Simulation summary

Task: estimate the r2SCAN+U result for NiFe2Ti3(PO4)6 (space group P1).
Answer: mean Bader basin volume V_Bader of Ni 8.5 Å^3, mean Bader basin volume V_Bader of Fe 11.0 Å^3, mean Bader basin volume V_Bader of Ti 6.8 Å^3, mean Bader basin volume V_Bader of P 2.8 Å^3 and mean Bader basin volume V_Bader of O 15.2 Å^3

Task: estimate the r2SCAN+rVV10 result for CaV2O2F8 (space group C2/m, No. 12).
Answer: cell volume per atom 13.5 Å^3/atom

Task: estimate the r2SCAN + SOC result for hole carriers in CuAl(SO4)2 (space group C2/m, No. 12) (remark: The holes are so heavy that they may hop rather than move in bands, which the calculation assumes).
Answer: thermopower S with 1e+18 carriers/cm³ at 300 K 804 uV/K, thermopower S with 1e+19 carriers/cm³ at 300 K 606 uV/K, thermopower S with 1e+20 carriers/cm³ at 300 K 407 uV/K and thermopower S with 1e+21 carriers/cm³ at 300 K 205 uV/K

Task: estimate the DFT-PBEsol result for chalcopyrite silver indium selenide (space group I-42d, No. 122) (-3% uniaxial deformation along [110]).
Answer: softest optical mode frequency at q = 0 (negative if unstable) 24.86 cm^-1

Q: What does r2SCAN+U shifted to the HSE06 gap give for Rb2NaMoF6 (space group Fm-3m)?
A: The optical absorption edge at 10 μm⁻¹ (direct transitions only) is 8.34 eV, the α_dir(589 nm) is 0.00 per μm and the ideal solar conversion efficiency of a 0.5 micron thick PV cell without phonon-assisted absorption is 0.0 %.

Q: What does DFT-r2SCAN give for CaLaGaO4 (space group Pnma)?
A: The electron DOS effective mass is 0.49 m₀, the Nc at 300 K is 8.5e+18 cm⁻³, the energy separation to the next conduction band is 0.96 eV, the hole effective mass is 4.2 m₀, the hole DOS mass mdh is 6.4 m₀ and the valence-band effective DOS at 300 K is 4e+20 cm⁻³.

In experiments on ZnTe (cubic), the surface ionisation energy is 5.76 eV (298 K, photoelectric threshold).
Q: What does BEEF-vdW give for the (010) surface of ZnTe (space group Pmmn) (6.6 Å film)?
A: The E_vac − E_VBM is 5.51 eV.

Q: What does r2SCAN+rVV10 give for lead tin telluride (PbSnTe2) (space group R3m, No. 160) (at a temperature of 300 K)?
A: The 3rd-order/2nd-order force ratio in percent for thermal displacements with classical statistics is 25, the 4ph percentage of the scattering rate of heat-carrying modes is 13 and the 100 × κC/(κP + κC) is 7.